DFT results

Task: estimate the PET-MAD-S 1.6 (machine-learned potential) result for tetragonal LaYPt4Ge4 (lanthanum yttrium platinum germanide) [P4mm].
Answer: unit cell volume (10 atoms) 189.6 Å³

Q: What does GGA-PBEsol give for scheelite-type ZrGeO4?
A: The unit cell volume is 249.7 Å³ and the number of formula units Z is 4.

Task: estimate the GGA-PBEsol result for Ru2PdPtO8 [Immm].
Answer: unit cell volume 253.1 Å³ and number of atoms in the cell 24

Q: What does B3LYP give for rock-salt BaS [Fm-3m]?
A: The unit cell volume is 274.5 Å³ and the number of formula units Z is 4.

Q: What does r2SCAN+rVV10 give for monoclinic Na2Pb3UTe6 (sodium lead uranium telluride) [C2/m]?
A: The unit cell volume (24 atoms) is 795.6 Å³ and the volume per atom is 33.15 Å³.

Q: What does PET-OMat-S (machine-learned potential) give for NbAgCo4 [F-43m]?
A: The unit cell volume is 307.1 Å³ and the number of formula units Z is 4.

Task: estimate the r2SCAN+U result for rutile-type FeF2.
Answer: unit cell volume 73.50 Å³ and number of atoms in the cell 6

Task: estimate the GGA-PBEsol result for tetragonal La-Ag-Au-Al compound La8AgAuAl2 [I4/mmm].
Answer: unit cell volume 673.2 Å³ and number of formula units Z 2

Task: estimate the mBEEF result for tetragonal CuAgAl2Te4 (copper silver aluminum telluride) [I-4].
Answer: unit cell volume 459.2 Å³ and number of formula units Z 2

Task: estimate the r2SCAN+U result for beta-Ni2P2O7.
Answer: unit cell volume (22 atoms) 231.4 Å³

Task: estimate the GGA-PBE result for cubic Cs2InAuBr6 (cesium indium gold bromide) [Fm-3m].
Answer: unit cell volume 1381 Å³ and number of atoms in the cell 40

Task: estimate the r²SCAN result for orthorhombic Zr-Mo compound Zr5Mo [Cmmm].
Answer: unit cell volume 263.1 Å³ and number of formula units Z 2

Task: estimate the GGA-PBEsol result for C15 CaIr2 [Fd-3m].
Answer: unit cell volume 419.4 Å³ and number of formula units Z 8

Task: estimate the SevenNet-0 (machine-learned potential) result for Sn6O [P-31c].
Answer: unit cell volume (14 atoms) 329.0 Å³

Q: What does r2SCAN+U give for Li2CoSiO4 [Pmn21]?
A: The unit cell volume is 162.2 Å³ and the number of formula units Z is 2.

Task: estimate the r²SCAN result for tetragonal Ag-In-Ga compound AgIn2Ga9 [P4/mmm].
Answer: unit cell volume 236.3 Å³ and number of formula units Z 1